Computed values

1. TlLa(SO3)2 [C2/c]: r²SCAN mean Bader charge (Tl) 0.80 e, mean Bader charge (La) 2.31 e, mean Bader charge (S) 2.61 e, mean Bader charge (O) -1.39 e
2. F12OsRb6 [R-3, #148]: r²SCAN mean Bader charge (Rb) 0.91 e, mean Bader charge (Os) 2.76 e, mean Bader charge (F) -0.69 e
3. AgRu2Y3 [P4/mmm, #123]: r²SCAN mean Bader charge (Y) 1.52 e, mean Bader charge (Ru) -1.73 e, mean Bader charge (Ag) -1.10 e
4. Hf2Pd3 [Cmcm, #63]: r²SCAN mean Bader charge (Hf) 1.73 e, mean Bader charge (Pd) -1.15 e
5. Cr5InSe8 [Cm, #8]: r²SCAN mean Bader charge (In) 0.70 e, mean Bader charge (Cr) 1.25 e, mean Bader charge (Se) -0.87 e
6. Co9Se8 [Fm-3m, #225]: r²SCAN mean Bader charge (Co) 0.44 e, mean Bader charge (Se) -0.50 e
7. V3W [Cmcm, #63]: r²SCAN mean Bader charge (V) 0.41 e, mean Bader charge (W) -1.24 e
8. SrMg2NiF8 [Cmmm]: r2SCAN+U mean Bader charge (Sr) 1.71 e, mean Bader charge (Mg) 1.80 e, mean Bader charge (Ni) 1.51 e, mean Bader charge (F) -0.85 e
9. ordered Cs0.6Na0.4Cl [Immm, #71]: r2SCAN+rVV10 mean Bader charge (Cs) 0.85 e, mean Bader charge (Na) 0.88 e, mean Bader charge (Cl) -0.86 e
10. CaCuGaMg [C2/m, #12]: r²SCAN mean Bader charge (Ca) 1.33 e, mean Bader charge (Mg) 1.45 e, mean Bader charge (Cu) -1.14 e, mean Bader charge (Ga) -1.64 e
11. FePt8Zn2 [C2/m, #12]: r²SCAN mean Bader charge (Fe) 1.02 e, mean Bader charge (Pt) -0.31 e, mean Bader charge (Zn) 0.72 e
12. Ga3PdSc [Pm-3m, #221]: r²SCAN mean Bader charge (Sc) 1.47 e, mean Bader charge (Pd) -0.96 e, mean Bader charge (Ga) -0.17 e
13. InMg3Pt4 [I4/mmm, #139]: r²SCAN mean Bader charge (Mg) 1.63 e, mean Bader charge (Pt) -1.40 e, mean Bader charge (In) 0.72 e
14. Mn7O12Sm [Im-3, #204]: r2SCAN+U mean Bader charge (Sm) 2.23 e, mean Bader charge (Mn) 1.81 e, mean Bader charge (O) -1.24 e
15. Ag2Ga4Zr3 [C2/m, #12]: r²SCAN mean Bader charge (Zr) 1.36 e, mean Bader charge (Ag) -0.90 e, mean Bader charge (Ga) -0.58 e
16. GaPt2SrZn [I-4m2, #119]: r²SCAN mean Bader charge (Sr) 1.44 e, mean Bader charge (Pt) -1.21 e, mean Bader charge (Zn) 0.44 e, mean Bader charge (Ga) 0.54 e
17. STi3 [P42/n, #86]: r²SCAN mean Bader charge (Ti) 0.63 e, mean Bader charge (S) -1.88 e
18. GeNOTl [Pca21, #29]: r2SCAN+rVV10 mean Bader charge (Tl) 0.70 e, mean Bader charge (Ge) 2.21 e, mean Bader charge (O) -1.27 e, mean Bader charge (N) -1.64 e
19. Al3Pt12V [P4/mmm, #123]: r²SCAN mean Bader charge (V) 1.44 e, mean Bader charge (Pt) -0.66 e, mean Bader charge (Al) 2.15 e
20. Ba3Hf2O5S2 [I4/mmm, #139]: r²SCAN mean Bader charge (Ba) 1.51 e, mean Bader charge (Hf) 2.62 e, mean Bader charge (O) -1.41 e, mean Bader charge (S) -1.37 e
21. BaF6Zr [Cmme, #67]: r²SCAN mean Bader charge (Ba) 1.77 e, mean Bader charge (Zr) 2.90 e, mean Bader charge (F) -0.78 e
22. AuBr2I2Rb [P21/c, #14]: r2SCAN+rVV10 mean Bader charge (Rb) 0.86 e, mean Bader charge (Au) 0.31 e, mean Bader charge (I) -0.20 e, mean Bader charge (Br) -0.39 e
23. BTeTi3 [P21/m, #11]: r²SCAN mean Bader charge (Ti) 0.96 e, mean Bader charge (B) -1.39 e, mean Bader charge (Te) -1.50 e
24. Br2Cl2GeK2 [I4/mmm, #139]: r2SCAN+rVV10 mean Bader charge (K) 0.88 e, mean Bader charge (Ge) 1.12 e, mean Bader charge (Br) -0.73 e, mean Bader charge (Cl) -0.70 e